Simulation summary

[DFT-HSE06] Co2UGe2 in #139 (remark: doubtful): unit cell volume (10 atoms) = 159.8 Å³